DFT results

N on O's site in Ba2Hf3O8 (C2/m) (site 4i at 0.09 0 0.4, in the growth that favours it most) was studied in r²SCAN with HSE06 band edges, where its formation energy with Fermi level at valence band top (charge +3) equals -0.97 eV, its formation energy with Fermi level at valence band top (charge 0) equals 2.14 eV and its formation energy with Fermi level at valence band top (charge -1) equals 4.18 eV. A chlorine-for-oxygen substitution (Cl_{O}) in Li2C6H4O8S2·2H2O (No. 2) (2i, frac. coords. 0.11 0.86 0.65, atomic μ fixed by the host's decomposition phases) was studied in r²SCAN+rVV10 with HSE06 band edges, where its formation energy with Fermi level at valence band top (charge +1) equals 0.32 eV, its formation energy with Fermi level at valence band top (charge 0) equals 2.40 eV and its formation energy with Fermi level at valence band top (charge -1) equals 5.27 eV. A sulfur-on-selenium antisite (S_{Se}) in Zn3Mg2SeS4 (No. 119) (at the chemical potential limit most favorable to the defect) was studied in r²SCAN with HSE06 band edges (remark: Its formation energy is below zero at every Fermi level, so either the crystal takes up this defect in bulk, or a competing phase that would limit it isn't listed), where its formation energy with Fermi level at valence band top (charge 0) equals -0.19 eV. Co on Si's site in Ba5Si2N6 (P212121) (site 4a at 0.19 0.63 0.81, in equilibrium with the phases into which the crystal would decompose) was studied in r²SCAN with HSE06 band edges (remark: further charges may be stable), where its formation energy with Fermi level at valence band top (charge -3) equals 8.10 eV. Be on B's site in MgCoBO4 (Pnma) (in the growth that favours it most) was studied in r²SCAN with HSE06 band edges, where its formation energy with Fermi level at valence band top (charge -1) equals 3.12 eV. Within r²SCAN with HSE06 band edges, a silicon-for-aluminum substitution (Si_{Al}) in monocalcium aluminate (No. 11) (2e site, x = 0.84, y = 0.25, z = 0.89, in the growth limit that most favours the defect) (remark: further charges may be stable) is found to have a formation energy with Fermi level at valence band top (charge +1) of -2.72 eV and a formation energy with Fermi level at valence band top (charge -1) of 10.61 eV. A chlorine-for-oxygen substitution (Cl_{O}) in alpha-silver aluminate (in equilibrium with the host's decomposition products) was studied in r²SCAN with HSE06 band edges (remark: further charges may be stable), where its formation energy with Fermi level at valence band top (charge +1) equals 2.31 eV and its formation energy with Fermi level at valence band top (charge 0) equals 5.05 eV. A carbon-for-oxygen substitution (C_{O}) in lanthanum disilicate (No. 1) (1a position (0.56, 0.63, 0.11), optimal growth conditions for forming this defect) was studied in r²SCAN with HSE06 band edges, where its formation energy with Fermi level at valence band top (charge +4) equals -4.79 eV, its formation energy with Fermi level at valence band top (charge +3) equals -3.06 eV, its formation energy with Fermi level at valence band top (charge +2) equals -2.31 eV, its formation energy with Fermi level at valence band top (charge +1) equals 0.35 eV, its formation energy with Fermi level at valence band top (charge -1) equals 6.79 eV and its formation energy with Fermi level at valence band top (charge -2) equals 10.64 eV.